Simulation summary

According to r²SCAN shifted to the HSE06 gap, monoclinic AsCoP (P2₁, monoclinic) has a refractive index at long wavelengths of 4.86, an electronic permittivity of 23.6, a refractive index at 589 nm of 5.01, a birefringence at long wavelengths of 0.316, a birefringence at 589 nm of 0.195 and an onset of direct absorption at 1 per μm of 0.89 eV.

At the r²SCAN+rVV10 with HSE06 band edges level, Ia-3 Lu2O3(110) on Fm-3m Li2Se(110) shows a valence offset (film less substrate) of -1.77 eV and a conduction offset (film less substrate) of 0.27 eV.

At the PET-MAD-S 1.6 (machine-learned potential) level, tetragonal AgAuCo₄Zr₆ (I4/mmm, tetragonal) (+1% uniaxial strain along [001]) shows a volume of 17.2 Å³/atom.

At the r2SCAN meta-GGA level, rhombohedral BrHN₂Sr₄ (R-3m, rhombohedral) (at 300 K) shows a median speed (heat carriers along the best direction) of 1.7 km/s and a median lifetime (heat carriers along the best direction) of 6.8 ps.

According to r2SCAN meta-GGA, orthorhombic BaO₂Zn (Pnma, orthorhombic) has a highest phonon frequency of 603 cm-1, a mean phonon frequency of 244 cm-1, a Debye temperature of the mean phonon frequency of 468 K, a widest phonon gap of 53 cm-1, a zero point energy of 45.3 meV/atom and an isochoric specific heat at 298 K of 0.369 J/(g K).

According to DFT (PBEsol), an orthorhombic MnMoN(010) slab (Pmn2₁, orthorhombic) has a surface energy of 2.38 J/m2.

According to DFT (PBEsol), tetragonal Mo₄V₃ (I4/mmm, tetragonal) has a density of states within about 0.2 eV of the Fermi level of 0.582 states/eV per atom, a shear modulus (Hill average) of 89.15 GPa, a Young's modulus (Hill average) of 238.9 GPa, an elastic constant C11 of 438.2 GPa, an elastic constant C12 of 148.0 GPa and an elastic constant C13 of 158.2 GPa.

At the r2SCAN meta-GGA level, cubic CCuNi₃ (Pm-3m, cubic) shows a reflectance (450 nm) of 43 %, a reflectance (550 nm) of 59 %, a reflectance (633 nm) of 53 % and a reflectance (650 nm) of 51 %.

According to r²SCAN with HSE06 band edges, a native Zn interstitial (Znᵢ) in rhombohedral Al₁₀O₁₆Zn (R3m, rhombohedral) (remark: further charges may be stable) has a transition level above valence band (+2/0) of 6.14 eV and a transition level below conduction band (+2/0) of 0.26 eV.

At the HISS level, cubic CeCl₆Cs₂ (Fm-3m, cubic) shows a calculated smallest direct gap of 4.048 eV.

According to r2SCAN meta-GGA, trigonal INiO₆Rh (P-31c, trigonal) has a volume of 10.9 Å³/atom.

At the HSE06 hybrid DFT level, monoclinic Cl₆RbSc₂ (C2/m, monoclinic) shows a calculated least direct gap of 1.67 eV.

According to r2SCAN meta-GGA, tetragonal Ge₃Ir₄La₂Zn (P-4m2, tetragonal) has a mean Bader basin volume (La) of 20.1 Å³, a mean Bader basin volume (Ir) of 22.3 Å³, a mean Bader basin volume (Zn) of 12.6 Å³ and a mean Bader basin volume (Ge) of 14.8 Å³.

According to r2SCAN meta-GGA, a tetragonal Ni₂Si₂Th(001) slab (I4/mmm, tetragonal) (terminated by Th over Si and, on the other side, terminated by Si over 2 Ni) has a mean surface energy of 1.91 J/m² and a mean tensile surface stress averaged over directions of 0.6 N/m.

According to r²SCAN+rVV10, monoclinic AsCsCuNa (P2₁/m, monoclinic) has an energy above hull of 24 meV/atom, a cohesive energy of 2.70 eV/atom and a density of 4.19 g/cm³.

At the r2SCAN meta-GGA level, tetragonal GaPt₄Sn₃Y₂ (P-4m2, tetragonal) shows a formation energy of -0.87 eV/atom.

According to HSE06 + spin-orbit coupling, valence-band holes in monoclinic Ba₂Bi₂O₅ (P2₁/c, monoclinic) has a highest power factor over relaxation time (300 K) of 9.3 ×10¹⁰ W/(m K² s), a highest power factor over relaxation time (600 K) of 22 ×10¹⁰ W/(m K² s) and a highest power factor over relaxation time (900 K) of 27 ×10¹⁰ W/(m K² s).

At the PBEsol+D3(BJ) level, Ca2MgH6 (P-3m1) shows a lowest optical phonon at the zone centre (negative if imaginary) of -540.5 cm⁻¹.

According to HSE06 hybrid DFT, an orthorhombic CoO₆Y₃(110) slab (Cmc2₁, orthorhombic) (terminated by O over Y, from the bulk band edges) has a surface ionization energy of 5.97 eV.

At the r2SCAN meta-GGA level, Sc6AsP5 (C2/m) shows a permittivity at 633 nm (ε1) of 8.1 and a permittivity at 633 nm (ε2) of 14.

According to r2SCAN meta-GGA, orthorhombic Bi₂O₅Si (Cmc2₁, orthorhombic) has a lowest optical phonon at the zone centre (negative if imaginary) of 55.49 cm⁻¹, a mean electronic relative permittivity of 4.551 and a long-wavelength refractive index (mean over directions) of 2.133.

At the r2SCAN meta-GGA level, La3SiN4F (Pnma) shows a mean Bader basin volume (La) of 18.6 Å³, a mean Bader basin volume (Si) of 3.2 Å³, a mean Bader basin volume (N) of 15.2 Å³ and a mean Bader basin volume (F) of 12.8 Å³.

At the SevenNet-l3i5 (machine-learned potential) level, rhombohedral GaIn₄N₄Sb (R3m, rhombohedral) shows a formation energy of 0.08 eV/atom.

According to DFT (PBEsol), an orthorhombic Al₂BaPt(001) slab (Cmcm, orthorhombic) (7.3 Å film) has a surface energy of 1.08 J/m2.